Calculated properties

CoSn2(100)/cubic HfO2(111) stack by r2SCAN+rVV10 with HSE06 band edges (remark: this method failed a lab check: a barrier's change between two metals on one substrate) → electron barrier 1.86 eV, hole barrier 3.57 eV
DyAu2Si2 [I4/mmm, No. 139] by r2SCAN (remark: metallic, and in good metals electrons carry most of the heat) → electronic thermal conductivity by Wiedemann Franz at 300 K 40 W/(m K), bulk over shear modulus 2.64, longitudinal sound speed 4.18 km/s, transverse sound speed 2.09 km/s, mean sound speed 2.35 km/s, Debye temperature 266 K, minimum lattice thermal conductivity 0.67 W/(m K)
CsRbGeCl4 [I4mm, No. 107] by r2SCAN+rVV10 → energy above hull 32 meV/atom, cohesive energy 3.32 eV/atom, density 3.20 g/cm³
ZnGa2O4(110)/Zn2SnO4(010) [spinel (110)] heterostructure by r2SCAN+rVV10 with HSE06 band edges → valence offset (film less substrate) -1.65 eV, conduction offset (film less substrate) -0.0516 eV
Sr4PtPd [C2/m, No. 12] by r2SCAN → lowest optical phonon at the zone centre (negative if imaginary) 37.72 cm⁻¹
K8Sr8Sn8HCl39 [P1, No. 1], neutral missing Sn atom (v_Sn) by r2SCAN+rVV10 → change of the net moment by a vacancy 0.00 μB
Ba3Pt2Ga4 [C2/m] by r2SCAN → states at the Fermi level 0.57 per eV per atom
Na4Ce3NpS8 [R-3m, No. 166] by r2SCAN → formation energy -2.05 eV per atom
8H-BaMnO3 [P63/mmc] by r2SCAN+U → magnetic moment 0.00 μB per atom
Y5NS5 [C2/m, No. 12] by r2SCAN → states at the Fermi level per eV per atom of its element (Y 4d) 0.51, states at the Fermi level per eV per atom of its element (N 2p) 0.054, states at the Fermi level per eV per atom of its element (S 3p) 0.046
HgVBr2 [P2/c, No. 13] by r2SCAN+U+rVV10 → calculated band gap 2.47 eV
MgZn2In2O6 [R3m], -1% biaxial strain in the (11-20) plane by HISS → calculated band gap 3.39 eV
ZnSnO3 [Pnma] by r2SCAN → elastic constant (C11) 349 GPa, elastic constant (C12) 129 GPa, elastic constant (C13) 140 GPa, elastic constant (C22) 300 GPa, elastic constant (C23) 122 GPa, elastic constant (C33) 319 GPa
CaSn2 [P-3m1], +3% uniaxial strain along [11-20] by PET-OMat-S (machine-learned potential) → volume 31.0 Å³ per atom
KNpS2 [R-3m, No. 166] by r2SCAN+rVV10 → nearest neighbours (Np–S) 2.84 Å, nearest neighbours (K–S) 3.20 Å
LaY2Te4 [Cmcm, No. 63] by HSE06 → calculated band gap 0.00 eV
(40-1)-oriented eta2-CuAl surface by r2SCAN → surface energy 1.48 J/m²
Cd4B6O13 [I-43m, No. 217] by HSE06 → calculated least direct gap 4.32 eV, calculated band gap with spin-orbit coupling 4.19 eV
Al2AmBr8 [P2/c, No. 13] by r2SCAN+rVV10 → magnetic moment 0.64 μB per atom
C2H6CsNO4S2 [P21/c, No. 14] by r2SCAN → r2SCAN gap without the coupling 6.42 eV
KAg2SbSe4 [I-42m, No. 121] by r2SCAN+rVV10 → energy above hull 31 meV/atom, cohesive energy 3.04 eV/atom, density 5.16 g/cm³, formation energy with spin-orbit coupling -0.425 eV/atom
Ti4GeN3 [P63/mmc, No. 194] by PBEsol+DMFT at 600 K → magnetic ions' share of the states at the poorer edge of the gap by DMFT, taken as 0 if there is no gap or a wide band sets it 0.00 %
ZnAl2SnN4 [Pm, No. 6], +2% (001) biaxial strain by GW (G0W0@PBE) → calculated smallest direct gap 1.752 eV
Sr2GdCu2NbO8 [I4/mcm, No. 140] by r2SCAN+U → volume 12.4 Å³ per atom
VTeI [P21/m, No. 11] by r2SCAN+rVV10 → site moments (V) 2.05 μB, site moments (Te) -0.17 μB, site moments (I) -0.07 μB
ErCu4Ag [F-43m, No. 216] by r2SCAN → mean phonon frequency (Er) 105 cm-1, mean phonon frequency (Cu) 162 cm-1, mean phonon frequency (Ag) 102 cm-1
(001)-oriented Y6S5 surface [C2/m, No. 12], terminated by 3 Y, with 3 S beneath by r2SCAN → work function 3.82 eV
Ti3Cu [Pm-3n] by PET-MAD-S 1.6 (machine-learned potential) → shear modulus (Hill average) 58.46 GPa, Young's modulus (Hill average) 150.9 GPa, elastic constant C11 200.8 GPa, elastic constant C12 80.20 GPa, elastic constant C44 57.27 GPa, Poisson's ratio (Hill average) 0.291
ScHfGe4 [Amm2] by r2SCAN → permittivity at 633 nm (ε1) -2.1, permittivity at 633 nm (ε2) 23
Cu2Co3O4 [Pc, No. 7] by r2SCAN+U → calculated band gap 0.84 eV
HfCuSn [P63mc, No. 186], under uniaxial strain of -1% in the [1-100] direction by r2SCAN (remark: without LO-TO splitting) → highest zone-center phonon 213 cm⁻¹
scandium dioxide [C2/m, No. 12], Cl dopant on an O site (Cl_O), chemical potentials from equilibrium with the compound's decomposition products, position 4i, (x, y, z) = (0.4, 0, 0.55) by r2SCAN with HSE06 band edges → formation energy with Fermi level at valence band top (charge +1) 2.22 eV, formation energy with Fermi level at valence band top (charge 0) 4.95 eV, formation energy with Fermi level at valence band top (charge -1) 7.80 eV